DFT results

scheelite-type LaAsO4 by a learned potential, harmonic, on a structure that the potential relaxed and DFT didn't -> MLIP ratio of the top to the bottom of the first phonon gap (1 if gapless) 1.07, MLIP zero-point energy E_ZPE 72.3 meV per atom, MLIP vibrational entropy S_vib at 298 K 117.0 J/(mol K)
YNiC2 [Amm2], element: Y by a learned potential, harmonic, on a structure that the potential relaxed and DFT didn't -> MLIP ratio of the top to the bottom of the first phonon gap (1 if gapless) 1.09, MLIP zero-point energy E_ZPE 75.1 meV per atom, MLIP vibrational entropy S_vib at 298 K 76.0 J/(mol K), Y-projected average phonon frequency ⟨ω⟩ (ML potential) 166 cm^-1, 1D u_rms (Y, 298 K, ML potential) 0.063 angstrom
orthorhombic MnCrAsF [Pmmn] by PET-OMat, harmonic, on a structure that the potential relaxed and DFT didn't -> MLIP ratio of the top to the bottom of the first phonon gap (1 if gapless) 1, MLIP zero-point energy E_ZPE 30.4 meV per atom, MLIP vibrational entropy S_vib at 298 K 136.8 J/(mol K)
KMgAsO4 [P63] by a learned potential, harmonic, on a structure that the potential relaxed and DFT didn't -> MLIP ratio of the top to the bottom of the first phonon gap (1 if gapless) 1.05, MLIP zero-point energy E_ZPE 71.0 meV per atom, MLIP vibrational entropy S_vib at 298 K 158.2 J/(mol K)
monoclinic CuNiV2 [P2_1/m] by PET-OMat, harmonic, on a structure that the potential relaxed and DFT didn't -> MLIP ratio of the top to the bottom of the first phonon gap (1 if gapless) 1, MLIP zero-point energy E_ZPE 36.2 meV per atom, MLIP vibrational entropy S_vib at 298 K 115.6 J/(mol K)
TiO2 [P42/mnm] by a learned potential, harmonic, on a structure that the potential relaxed and DFT didn't -> MLIP ratio of the top to the bottom of the first phonon gap (1 if gapless) 1.12, MLIP zero-point energy E_ZPE 71.3 meV per atom, MLIP vibrational entropy S_vib at 298 K 54.9 J/(mol K); vs experiment: standard entropy = 50.33 J/(mol K) (rutile, 298 K)
TiTa2AgZnSn2Ge [I4] by PET-OMat, harmonic, on a structure that the potential relaxed and DFT didn't -> MLIP ratio of the top to the bottom of the first phonon gap (1 if gapless) 1, MLIP zero-point energy E_ZPE 25.9 meV per atom, MLIP vibrational entropy S_vib at 298 K 306.4 J/(mol K)
GaVO4 [P21/c] by a learned potential, harmonic, on a structure that the potential relaxed and DFT didn't -> MLIP ratio of the top to the bottom of the first phonon gap (1 if gapless) 1.09, MLIP zero-point energy E_ZPE 76.9 meV per atom, MLIP vibrational entropy S_vib at 298 K 114.6 J/(mol K)
tetragonal Ni2Fe3 [P4/mmm] by a learned potential, harmonic, on a structure that the potential relaxed and DFT didn't -> MLIP ratio of the top to the bottom of the first phonon gap (1 if gapless) 1, MLIP zero-point energy E_ZPE 38.0 meV per atom, MLIP vibrational entropy S_vib at 298 K 139.0 J/(mol K)
orthorhombic IrRu2O7 [Pnma] by PET-OMat, harmonic, on a structure that the potential relaxed and DFT didn't -> MLIP ratio of the top to the bottom of the first phonon gap (1 if gapless) 1.03, MLIP zero-point energy E_ZPE 72.4 meV per atom, MLIP vibrational entropy S_vib at 298 K 166 J/(mol K)
orthorhombic TiGd2O5 [Pnma] by a learned potential, harmonic, on a structure that the potential relaxed and DFT didn't -> MLIP ratio of the top to the bottom of the first phonon gap (1 if gapless) 1.09, MLIP zero-point energy E_ZPE 63.9 meV per atom, MLIP vibrational entropy S_vib at 298 K 162.4 J/(mol K)
Ba2TiOF6 [Cc] by a learned potential, harmonic, on a structure that the potential relaxed and DFT didn't -> MLIP ratio of the top to the bottom of the first phonon gap (1 if gapless) 1.02, MLIP zero-point energy E_ZPE 48.7 meV per atom, MLIP vibrational entropy S_vib at 298 K 269 J/(mol K)
cubic RhV7 [Im-3m] by a learned potential, harmonic, on a structure that the potential relaxed and DFT didn't -> MLIP ratio of the top to the bottom of the first phonon gap (1 if gapless) 1, MLIP zero-point energy E_ZPE 39.7 meV per atom, MLIP vibrational entropy S_vib at 298 K 212.0 J/(mol K)
monoclinic Mo2SnO5 [P2_1/c] by PET-MAD, harmonic, on a structure that the potential relaxed and DFT didn't -> MLIP ratio of the top to the bottom of the first phonon gap (1 if gapless) 1, MLIP zero-point energy E_ZPE 62.0 meV per atom, MLIP vibrational entropy S_vib at 298 K 160.0 J/(mol K)
orthorhombic SrSHI [Pnma] by a learned potential, harmonic, on a structure that the potential relaxed and DFT didn't -> MLIP ratio of the top to the bottom of the first phonon gap (1 if gapless) 1.42, MLIP zero-point energy E_ZPE 68.4 meV per atom, MLIP vibrational entropy S_vib at 298 K 150.0 J/(mol K)
monoclinic MnLa2SrO6 [P2_1/c] by PET-OMat, harmonic, on a structure that the potential relaxed and DFT didn't -> MLIP ratio of the top to the bottom of the first phonon gap (1 if gapless) 1, MLIP zero-point energy E_ZPE 53.6 meV per atom, MLIP vibrational entropy S_vib at 298 K 234 J/(mol K)
monoclinic ZnMg11La [C2/m], element: La by a learned potential, harmonic, on a structure that the potential relaxed and DFT didn't -> MLIP ratio of the top to the bottom of the first phonon gap (1 if gapless) 1, MLIP zero-point energy E_ZPE 31.1 meV per atom, MLIP vibrational entropy S_vib at 298 K 434 J/(mol K), La-projected average phonon frequency ⟨ω⟩ (ML potential) 81 cm^-1, 1D u_rms (La, 298 K, ML potential) 0.101 angstrom
monoclinic CsH3SSe [Cm] by a learned potential, harmonic, on a structure that the potential relaxed and DFT didn't -> MLIP ratio of the top to the bottom of the first phonon gap (1 if gapless) 1.22, MLIP zero-point energy E_ZPE 113.7 meV per atom, MLIP vibrational entropy S_vib at 298 K 192.0 J/(mol K)
hexagonal Al3NTe3 [P6_3/m] by PET-MAD, harmonic, on a structure that the potential relaxed and DFT didn't -> MLIP ratio of the top to the bottom of the first phonon gap (1 if gapless) 1.51, MLIP zero-point energy E_ZPE 47.9 meV per atom, MLIP vibrational entropy S_vib at 298 K 212.1 J/(mol K)
monoclinic Ti4C [C2/m] by PET-MAD, harmonic, on a structure that the potential relaxed and DFT didn't -> MLIP ratio of the top to the bottom of the first phonon gap (1 if gapless) 1.34, MLIP zero-point energy E_ZPE 53.0 meV per atom, MLIP vibrational entropy S_vib at 298 K 120.0 J/(mol K)
trigonal Mn2Y2O5 [P-3m1] by PET-OMat, harmonic, on a structure that the potential relaxed and DFT didn't -> MLIP ratio of the top to the bottom of the first phonon gap (1 if gapless) 1.04, MLIP zero-point energy E_ZPE 52.3 meV per atom, MLIP vibrational entropy S_vib at 298 K 219.6 J/(mol K)
monoclinic AuTiP [Pm] by PET-MAD, harmonic, on a structure that the potential relaxed and DFT didn't -> MLIP ratio of the top to the bottom of the first phonon gap (1 if gapless) 1.02, MLIP zero-point energy E_ZPE 37.9 meV per atom, MLIP vibrational entropy S_vib at 298 K 97.2 J/(mol K)
hexagonal IrSF [P6_1] by PET-MAD, harmonic, on a structure that the potential relaxed and DFT didn't -> MLIP ratio of the top to the bottom of the first phonon gap (1 if gapless) 1.36, MLIP zero-point energy E_ZPE 53.0 meV per atom, MLIP vibrational entropy S_vib at 298 K 68.1 J/(mol K)
LaHfNbO5 [Pca21] by PET-MAD, harmonic, on a structure that the potential relaxed and DFT didn't -> MLIP ratio of the top to the bottom of the first phonon gap (1 if gapless) 1.03, MLIP zero-point energy E_ZPE 61.4 meV per atom, MLIP vibrational entropy S_vib at 298 K 165.6 J/(mol K)
monoclinic In2SiO5 [C2/c] by PET-MAD, harmonic, on a structure that the potential relaxed and DFT didn't -> MLIP ratio of the top to the bottom of the first phonon gap (1 if gapless) 1.01, MLIP zero-point energy E_ZPE 76.5 meV per atom, MLIP vibrational entropy S_vib at 298 K 148.0 J/(mol K)
monoclinic Au5La3Si2 [Cm] by PET-MAD, harmonic, on a structure that the potential relaxed and DFT didn't -> MLIP ratio of the top to the bottom of the first phonon gap (1 if gapless) 1.44, MLIP zero-point energy E_ZPE 21.2 meV per atom, MLIP vibrational entropy S_vib at 298 K 451 J/(mol K)
monoclinic TiNi2SiO6 [P2_1/c] by PET-OMat, harmonic, on a structure that the potential relaxed and DFT didn't -> MLIP ratio of the top to the bottom of the first phonon gap (1 if gapless) 1.01, MLIP zero-point energy E_ZPE 75.2 meV per atom, MLIP vibrational entropy S_vib at 298 K 170 J/(mol K)
monoclinic Ga4N3 [C2/m] by a learned potential, harmonic, on a structure that the potential relaxed and DFT didn't -> MLIP ratio of the top to the bottom of the first phonon gap (1 if gapless) 1.04, MLIP zero-point energy E_ZPE 62.4 meV per atom, MLIP vibrational entropy S_vib at 298 K 143.5 J/(mol K)
orthorhombic Zn3MgSr3 [Imm2] by a learned potential, harmonic, on a structure that the potential relaxed and DFT didn't -> MLIP ratio of the top to the bottom of the first phonon gap (1 if gapless) 1.1, MLIP zero-point energy E_ZPE 18.8 meV per atom, MLIP vibrational entropy S_vib at 298 K 319.9 J/(mol K)
tetragonal ScAuO [P4/nmm] by PET-MAD, harmonic, on a structure that the potential relaxed and DFT didn't -> MLIP ratio of the top to the bottom of the first phonon gap (1 if gapless) 1, MLIP zero-point energy E_ZPE 47.0 meV per atom, MLIP vibrational entropy S_vib at 298 K 82.8 J/(mol K)
trigonal Hf2C [P-3m1] by a learned potential, harmonic, on a structure that the potential relaxed and DFT didn't -> MLIP ratio of the top to the bottom of the first phonon gap (1 if gapless) 1.04, MLIP zero-point energy E_ZPE 52.0 meV per atom, MLIP vibrational entropy S_vib at 298 K 80.7 J/(mol K)
In2WN4 [Imma] by PET-MAD, harmonic, on a structure that the potential relaxed and DFT didn't -> MLIP ratio of the top to the bottom of the first phonon gap (1 if gapless) 1.05, MLIP zero-point energy E_ZPE 65.5 meV per atom, MLIP vibrational entropy S_vib at 298 K 146.3 J/(mol K)